DFT results

PET-OMat-S (machine-learned potential) predicts that In3Al2N3Sb2 (R3m, no. 160) has a cell volume V (hexagonal axes) of 597.5 Å³ and a number of formula units Z of 3. DFT (r2SCAN) predicts that HfCo4Rh (F-43m, no. 216) has a cell volume V of 306.5 Å³, a number of atoms in the cell of 24 and a volume per atom of 12.77 Å³. PET-OMAD-S (machine-learned potential) gives Au2GaTe3 (Cc, no. 9) a cell volume V (24 atoms) of 709.8 Å³ and a volume per atom of 29.57 Å³. hybrid DFT (HSE06) predicts that KCuSc2Te4 (Cmcm, no. 63) has a cell volume V (32 atoms) of 917.8 Å³ and a volume per atom of 28.68 Å³.